DFT results

When AlRh (No. 65) is calculated with PET-OMAD-S (machine-learned potential), the unit cell volume (4 atoms) is 52.38 Å³ and the volume per atom is 13.09 Å³.
We ran DFT-r2SCAN on NaBi3O4At2 (No. 38) and found that its unit cell volume is 447.8 Å³ and its number of formula units Z is 2.